{"compound": "La2VMoO6", "space_group": "No. 14", "method": "r2SCAN+U+rVV10", "remark": "the magnetic order is undecided", "magnetic moment [Bohr magnetons per atom]": 0.10}
{"compound": "ScZn2", "space_group": "No. 194", "method": "PBEsol with the coupling to phonons", "electronic heat capacity coefficient γel [mJ/(mol K²)]": 10.67}
{"compound": "GaAl2BN4", "space_group": "No. 121", "method": "DFT-PBEsol", "lowest zone-center optical phonon frequency (negative if imaginary) [cm^-1]": 263.2, "mean clamped-ion dielectric constant": 5.238, "static refractive index n(0) averaged over directions": 2.289, "birefringence (ne − no)": -0.051}
{"compound": "Cs2NaMoCl6 double perovskite", "system": "bands: r2scan", "method": "constrained RPA (on r2SCAN's bands without spin)", "cRPA Hubbard U for the frontier d bands [eV]": 3.9, "Hund's exchange JH of the frontier d bands from constrained RPA [eV]": 0.30, "correlation strength U/W of the frontier d bands from constrained RPA": 10.81, "interionic electron-transfer cost normalised to the hopping-induced spread of the orbitals": 12.93}